DFT results

With optB86b-vdW, we obtain for PdPtSn<sub>2</sub> [P-3m1] a unit cell volume (4 atoms) of 81.20 Å³. With DFT-r2SCAN, we obtain for Ba<sub>2</sub>Au<sub>6</sub>InGe [C2/m] a unit cell volume (20 atoms) of 517.6 Å³. Calculations on Hf<sub>2</sub>N<sub>2</sub>O [I4/mmm] with SevenNet-l3i5+D3(BJ) (machine-learned potential) yield a unit cell volume (10 atoms) of 172.2 Å³. With DFT-r2SCAN, we obtain for CoPN2 [Fdd2] a unit cell volume (32 atoms) of 303.0 Å³. Calculations on Li<sub>2</sub>AuBi [F-43m] with DFT-PBEsol yield a unit cell volume (16 atoms) of 299.3 Å³. Calculations on L10 PtZn with DFT-PBE yield a unit cell volume of 29.25 Å³ and a number of formula units Z of 1. With rVV10, we obtain for C<sub>8</sub>H<sub>18</sub>N<sub>2</sub>Se<sub>4</sub> [C2/m] a unit cell volume (Z = 2) of 750.0 Å³. Calculations on MgZn<sub>4</sub>Se<sub>5</sub> [Imm2] with DFT-r2SCAN yield a unit cell volume of 1350 Å³ and a number of formula units Z of 6.